[WC] HfAsO4F (C2/m), neutral As interstitial, 28-atom cell, from the pure elements (remark: doubtful: it includes the strain energy of another functional's geometry): energy of formation = 1.28 eV
[r²SCAN] Ba3In2O6 (I4/mmm), neutral Ba vacancy, site 4e at 0 0 0.18, Ba-rich: energy of formation = 7.99 eV
[r²SCAN] intermetallic BaZnIn3 (I4mm), neutral point defect In_Ba, 25-atom cell, from the pure elements: energy of formation = 2.96 eV
[r²SCAN+rVV10] Sc3Bi2Te (scandium bismuth telluride) (C2/m), neutral point defect V_Te, Te-rich: energy of formation = 4.14 eV
[HSE06] HfZr2N (Immm), neutral N vacancy, 36-atom cell, from the pure elements (remark: doubtful: it includes the strain energy of another functional's geometry): energy of formation = 4.51 eV
[r²SCAN+D3(BJ)] CaPt3Cu2 (P6/mmm), neutral Ca interstitial, 36-atom cell, from the pure elements (remark: doubtful): energy of formation = -0.22 eV
[LDA] FrLiMgTe2 (francium lithium magnesium telluride) (I-4m2), neutral point defect Mg_Li, 25-atom cell, from the pure elements (remark: doubtful: it includes the strain energy of another functional's geometry): energy of formation = 1.67 eV
[r²SCAN] intermetallic TiNbZn4 (F-43m), neutral point defect Ti_Nb, 24-atom cell, from the pure elements: energy of formation = -0.19 eV
[TM] KH3O2 (P21/c), neutral point defect V_H (site 1 of 3), 24-atom cell, from the pure elements (remark: doubtful: it includes the strain energy of another functional's geometry): energy of formation = 2.66 eV
[r²SCAN+rVV10] intermetallic Ti4Fe5Al (P4/mmm), neutral point defect V_Al, 40-atom cell, from the pure elements (remark: doubtful: it includes the strain energy of another functional's geometry): energy of formation = 4.24 eV
[OFR2] Ga6AlN3P4 (R3m), neutral P vacancy (site 1 of 4), 42-atom cell, from the pure elements (remark: doubtful: it includes the strain energy of another functional's geometry): energy of formation = 2.29 eV
[LDA] TlPdF3 (thallium palladium fluoride) (Pm-3m), neutral point defect V_Tl, 40-atom cell, from the pure elements (remark: doubtful: it includes the strain energy of another functional's geometry): energy of formation = 1.77 eV
[HSE06] intermetallic CaIrNi (C2/m), neutral point defect V_Ir, 36-atom cell, from the pure elements (remark: doubtful: it includes the strain energy of another functional's geometry): energy of formation = 1.89 eV
[r²SCAN+SOC] Au3Ag2Bi3 (P63/mcm), neutral Au-on-Ag antisite, 32-atom cell, from the pure elements: energy of formation = 0.10 eV
[SOGGA11] Ca2CrTaO6 (C2/m), neutral Ca vacancy, 40-atom cell, from the pure elements (remark: not the ground state; doubtful: it includes the strain energy of another functional's geometry): energy of formation = 4.15 eV
[r²SCAN+D3(BJ)] Ta2Sn3Se10 (tantalum tin selenide) (P-3m1), neutral point defect Li_i, 45-atom cell, from the pure elements: energy of formation = -1.57 eV
[r²SCAN+D3(BJ)-ATM+SOC] In3Ga3P4Sb2 (P1), neutral point defect Sb_i, 36-atom cell, from the pure elements (remark: doubtful: it includes the strain energy of another functional's geometry): energy of formation = 1.90 eV
[mBEEF] TiWB2 (titanium tungsten boride) (Pmc21), neutral point defect Ti_W, 32-atom cell, from the pure elements (remark: doubtful: it includes the strain energy of another functional's geometry): energy of formation = -0.78 eV
[r²SCAN+D3(BJ)-ATM+SOC] Zr3Ta5C8 (Cm), neutral C vacancy (site 6 of 8), 48-atom cell, from the pure elements (remark: doubtful: it includes the strain energy of another functional's geometry): energy of formation = 0.95 eV
[MACE-MPA-0 (machine-learned potential)] CsLi2YBr6 (cesium lithium yttrium bromide) (P1), neutral point defect V_Br (site 4 of 6), 30-atom cell, from the pure elements: energy of formation = 2.97 eV
[r²SCAN+rVV10] Sb2TeSe2 (R3m), neutral point defect V_Se, Se-rich: energy of formation = 1.68 eV
[r²SCAN] Nb21S8 (niobium sulfide) (I4/m), neutral point defect V_Nb, site 2a at 0 0 0, Nb-rich: energy of formation = 0.86 eV
[r²SCAN] Ca(N3)2 (Fddd), neutral N vacancy, site 32h at 0.03 0.31 1.0, N-rich: energy of formation = 0.64 eV
[r²SCAN] Sc7In3N2 (Cmmm), neutral N vacancy, N-rich: energy of formation = 5.06 eV
[rVV10] Pt5SSe4Te5 (P3m1), neutral point defect V_Te (site 4 of 5), 45-atom cell, from the pure elements: energy of formation = 1.24 eV
[r²SCAN+rVV10] intermetallic Sc4NiCu3 (P4/mmm), neutral point defect V_Ni, 32-atom cell, from the pure elements: energy of formation = 1.43 eV
[r²SCAN] La2ScTaO7 (lanthanum scandium tantalum oxide) (Imma), neutral point defect V_Ta, Ta-rich: energy of formation = 16.11 eV
[r²SCAN] Hf2Zr2Al3 (Cmmm), neutral Al vacancy, 28-atom cell, from the pure elements: energy of formation = 3.10 eV
[LDA] Si13C (Imm2), neutral point defect Si_i, 28-atom cell, C-rich (remark: doubtful: it includes the strain energy of another functional's geometry): energy of formation = 1.25 eV
[HSE06] intermetallic BaZnIn6 (P4/mmm), neutral point defect Ba_i, 32-atom cell, from the pure elements (remark: doubtful: it includes the strain energy of another functional's geometry): energy of formation = 1.53 eV
[PBEsol] PdAuAg6 (P-6m2), neutral Ag interstitial, 24-atom cell, from the pure elements: energy of formation = 3.23 eV
[r²SCAN+rVV10] Cd2TeSe (P3m1), neutral Cd vacancy, site 1b at 1/3 2/3 0.47, Cd-rich: energy of formation = 2.58 eV